First-principles data

| Formula | Space group | Functional | Film's extinction coefficient k at 365 nm | Film's refractive index n at 365 nm |
|---|---|---|---|---|
| TaRuSb | F-43m | r²SCAN with the gap of HSE06, with independent particles | 2.78 | 4.31 |
| Ti5Co6In | P-3m1 | r²SCAN, with independent particles | 3.55 | 3.18 |
| rhombohedral nickel(III) oxide | R-3 | r²SCAN+U with the gap of HSE06, with independent particles | 1.67 | 2.77 |
| cubic Ag3Sn2Si3P6 | I-43m | r²SCAN with the gap of HSE06, with independent particles | 2.42 | 3.97 |
| La4O | Pm-3m | r²SCAN+rVV10, with independent particles | 2.58 | 0.91 |
| monoclinic Cu2HgO4 | P21/c | r²SCAN with the gap of HSE06, with independent particles | 1.33 | 2.56 |
| tetragonal MgZn9Al2 | I41/amd | r²SCAN, with independent particles | 4.14 | 0.85 |